HSE06 predicts that a-Ge17Sb20Te54.8S8.2 (at.%) (remark: a learned potential made the glass) has a computed gap without tail states of 1.328 eV.
HSE06 predicts that amorphous Ge40Si20Se31.2S8.8 (remark: a learned potential made the glass) has a computed gap without tail states of 1.759 eV.
r2SCAN+D3 gives a-Ge21Si12Sb19Te38.4Se9.6 (at.%) (remark: a learned potential made the glass) a computed gap without tail states of 1.084 eV.
HSE06 predicts that a-Si20Sb25Te55 (at.%) (remark: a learned potential made the glass) has a computed gap without tail states of 1.515 eV.
HSE06 predicts that a-Ge15Sb19Te66 (at.%) (remark: a learned potential made the glass) has a computed gap without tail states of 1.161 eV.
HSE06 gives a-Ge38As5Se49S8 (at.%) (remark: a learned potential made the glass) a computed gap without tail states of 1.987 eV.